Simulation summary

Experimentally, Nb4AlC3 (P63/mmc) has a density of 7.06 g/cm³ (theoretical density from lattice parameters). Within DFT (r2SCAN), Nb4AlC3 MAX phase is found to have a calculated density of 6.95 g cm⁻³, a decomposition energy (negative if stable) of 12 meV atom⁻¹, an atomization energy per atom of 7.17 eV atom⁻¹ and a density of states at the Fermi energy of 0.28 per eV per atom.

Within DFT (r2SCAN), Gd2Cu2Cd (P4/mbm, no. 127) is found to have a bulk modulus of 70 GPa.

Hf2FeN (P6_3/mmc, no. 194) was studied in DFT (r2SCAN) (remark: doubtful), where its enthalpy of formation equals -0.82 eV atom⁻¹.

Within DFT (r2SCAN), a vanadium atom occupying a tungsten lattice site in alpha-WP2 (1 out of 12) is found to have a density of states N(E) averaged over approximately EF ± 0.4 eV of 0.322 states/eV per atom.